First-principles data

KSr3Nb4O12 (space group Im-3m) was studied in DFT-r2SCAN, where its bulk modulus equals 185 GPa. Within DFT-r2SCAN, LuFeAl2 (space group Cmcm) is found to have a volume of 17.4 A^3/atom.